Within r2SCAN+rVV10, RbBaCuCl4 (P21/m) is found to have a distance to the convex hull of 29 meV atom⁻¹, a cohesive energy of the solid of 3.89 eV/atom and a density of 3.65 g/cm3.